Calculated properties

Crystal & Space group & Theory & Result & expt. \\
\hline
tetragonal sodium magnesium fluoride Na$_2$MgF$_4$ & No. 139 & r2SCAN meta-GGA & volumetric mass density 2.78 g/cm^3; formation energy with respect to competing phases 58 meV atom⁻¹ & - \\
byströmite (MgSb$_2$O$_6$) & - & r2SCAN meta-GGA & volumetric mass density 5.99 g/cm^3; formation energy with respect to competing phases -139 meV atom⁻¹; cohesive energy of the solid 4.60 eV per atom & density 5.7 g/cm³ (bystromite, natural mineral) \\
Be11CP6 & R3 & r2SCAN+rVV10 & volumetric mass density 2.27 g/cm^3; formation energy with respect to competing phases 76 meV atom⁻¹; cohesive energy of the solid 4.23 eV per atom & - \\
Li2ZnMo2N4 & R3m & r2SCAN meta-GGA & volumetric mass density 6.30 g/cm^3; cohesive energy of the solid 4.50 eV per atom & - \\